Calculated properties

| formula | symmetry | case | experiment | functional | remark | result |
|---|---|---|---|---|---|---|
| tetragonal CrSnIrO6 | P4_2nm, no. 102 | 193Ir Mössbauer effect | - | r2SCAN | - | isomer shift at Ir nuclei with respect to a metallic Ir absorber -0.34 mm/s |
| tetragonal YPd6Al | P4/mmm, no. 123 | - | - | r2SCAN | - | yttrium electric field gradient (Vzz) -0.41 ×10²¹ V/m²; EFG asymmetry (Y) 0.00; aluminum electric field gradient (Vzz) -0.57 ×10²¹ V/m²; EFG asymmetry (Al) 0.00; magnitude of CQ(Al) 2.02 MHz; Al NQR frequency ν_NQR (highest line) 0.605 MHz |
| spinel cadmium indium selenide | Fd-3m, no. 227 | - | - | r2SCAN | - | net spin moment 0.00 Bohr magnetons per atom |
| C9H16B9CoP2 | P-1 | - | - | r2SCAN+rVV10 | - | stiffness coefficient c45 0.2 GPa; stiffness coefficient c46 -1.1 GPa; stiffness coefficient c56 1.4 GPa |
| hexagonal PtZn2Ga | P6_3/mmc, no. 194 | - | - | PBEsol | - | volume 15.5 A^3/atom |
| YSi on GaP(001) | - | - | - | r2SCAN with HSE06 band edges | this method failed a lab check: a barrier's change between two contacts on one III–V crystal; this method failed a lab check: a barrier's change between two nitrides or other such compounds on Si or Ge | barrier height ΦBn 1.05 eV; barrier height ΦBp 1.19 eV |
| a-Al2O3–Ta interface | - | - | - | r2SCAN with HSE06 band edges | a learned potential made the glass; doubtful | barrier height ΦBp 4.56 eV |
| orthorhombic AlNbCl8 | Cmcm, no. 63 | - | - | r2SCAN+rVV10 | - | electron effective mass 8.40 mₑ |
| Ni2Si/CdS(0001) Schottky junction | - | - | - | r2SCAN | - | specific interface energy γi 1.38 J m-2 |
| tetragonal SrZn3Ga | I4mm, no. 107 | +1.5% biaxial strain in the (110) plane, other dimensions held | - | PBEsol | - | near-Fermi-level density of states (DOS, window half-width ≈ 0.2 eV) 0.458 states/eV per atom; strain energy 3.066 meV per atom; mean in-plane stress σ∥ (positive = tensile) 1.912 GPa |
| CuC3N3H4Cl | P-1 | - | - | r2SCAN+rVV10 | - | magnitude of CQ(Cl) 12.0 MHz; Cl NQR frequency ν_NQR (highest line) 6.14 MHz |
| orthorhombic AgGeNO | Pmmn, no. 59 | - | - | PBEsol | - | lowest zone-center optical phonon frequency (negative if imaginary) 45.32 cm-1 |
| amorphous Zr-B-Nb alloy (22 at.% B and 11 at.% Nb, balance Zr) | - | - | - | r2SCAN | a learned potential made the glass; this method failed its lab check | thermal conductivity (electronic + lattice) at 300 K 4.98 W/(m·K); 300 K electronic heat conductivity λe 4.40 W/(m·K); lattice thermal conductivity at 300 K 0.58 W/(m·K) |
| hexagonal TbAuGe | P6_3mc, no. 186 | (10-12) face, terminated by a half layer of Au, with Ge and 2 Tb beneath | - | r2SCAN | - | vacuum work function 3.48 eV |
| rhombohedral Sr4N2AtBr | R-3m, no. 166 | - | - | r2SCAN+rVV10 | - | number of electrons in occupied 2p states per N atom 4.8; centroid of the occupied N 2p PDOS (E_VBM = 0) -0.33 eV; number of electrons in occupied 6p states per At atom 5.7; centroid of the occupied At 6p PDOS (E_VBM = 0) -2.83 eV; number of electrons in occupied 4p states per Br atom 5.7; centroid of the occupied Br 4p PDOS (E_VBM = 0) -4.28 eV |
| α-K2Hg3Sn2S8 | - | - | band gap 2.4 eV (α, orthorhombic) | rVV10 | - | calculated Eg 0.95 eV |
| hexagonal SnCo3Ge2 | P6/mmm, no. 191 | - | - | HSE06 | doubtful: it includes the strain energy of another functional's geometry | formation enthalpy 0.03 eV/atom |
| Hg2P3Cl | C2/c | at 600 K | - | r2SCAN | - | median MFP of heat-carrying phonons 3.8 nm; v_median of heat-carrying phonons 1.6 km/s; median relaxation time of heat-carrying phonons 2.8 ps |
| rhombohedral Ni(SO4)2 | R3, no. 146 | - | - | HSE06 | - | calculated Eg (direct) 1.62 eV |
| monoclinic V4WRh | C2/m, no. 12 | - | - | r2SCAN | - | DOS at EF 0.57 per eV per atom |
| Ba6Mg7F26 | Immm | (123) surface, ending in half a plane of F over F, 2 F, F, half a plane of F and MgF5, from the bulk band edges | - | r2SCAN | - | surface ionization potential (IP) 8.60 eV |
| orthorhombic TaVO2F6 | Amm2, no. 38 | - | - | r2SCAN+rVV10 | - | ρ 5.10 g cm⁻³; energy above the convex hull of competing phases 6 meV per atom; cohesive energy (E_coh) 5.56 eV/atom |
| orthorhombic KGa2F7 | Cmmm, no. 65 | on the lattice of KSc2F7 | - | ωB97X | - | calculated Eg (direct) 10.32 eV |
| SrZnSn | P63/mmc | - | - | HSE06 | - | θD from elastic constants 267.8 K |
| double perovskite Ba2ScSbO6 | - | antisite Sb on the Sc sublattice, in the growth that favours it most | - | r2SCAN with HSE06 band edges | further charges may be stable | formation energy (EF = Eg/2) 0.25 eV |
| tetragonal pentamolybdenum trisilicide | I4/mcm, no. 140 | isolated Ba impurity | - | r2SCAN | it replaces Mo; with a chemical potential of -0.31 eV for the replaced atom | solution energy relative to the elemental solute 6.00 eV |
| tetragonal molybdenum monoboride | I4_1/amd, no. 141 | - | MoB (phase not stated): Debye temperature 553 K (calorimetric, low-temperature specific heat) | r2SCAN | metallic, and in good metals electrons carry most of the heat | Wiedemann–Franz electronic thermal conductivity at 300 K 55 W/(m·K); K/G 1.50; P-wave velocity VP 8.45 km/s; transverse sound velocity 5.02 km/s; Debye velocity 5.56 km/s; ΘD 761 K; theoretical minimum κL 2.2 W/(m·K) |
| CaZn7O8 | P3m1 | neutral Ca vacancy, Ca-rich | - | r2SCAN | - | formation energy of the unrelaxed defect 9.26 eV; net moment change 1.9 μB |
| trigonal BaInTeO6 | P312, no. 149 | neutral interstitial Ba, 27-atom cell, from the pure elements | - | LDA | doubtful: it includes the strain energy of another functional's geometry | formation enthalpy -7.53 eV |
| rhombohedral CuGePS | R3m, no. 160 | - | - | HSE06 + spin-orbit coupling | - | Sa (undoped, 300 K) -314 uV/K; Sa (undoped, 600 K) -202 uV/K; Sa (undoped, 900 K) -173 uV/K; intrinsic Scc(300 K) -558 uV/K; intrinsic Scc(600 K) -295 uV/K; intrinsic Scc(900 K) -200 uV/K |
| orthorhombic Ga2SiO5 | Pnnm, no. 58 | - | - | r2SCAN | - | bulk modulus B 144 GPa |
| P6/mmm LaZn5(10-10) deposited on P-4m2 InGaP2(112) [zincblende (110)] | - | - | - | r2SCAN+rVV10 | - | d_min (film–substrate) 2.58 angstrom; interfacial dipole shift -1.27 eV |